Calculated properties

formula & symmetry & functional & Δn (HSE06) & HSE06 refractive index & observed \\
\hline
SnTe & P63mc & HSE06, on the structure from r2SCAN+rVV10, of the electrons alone, at long wavelengths & 1.632 & 4.076 & SnTe (Fm-3m): refractive index 6.5 \\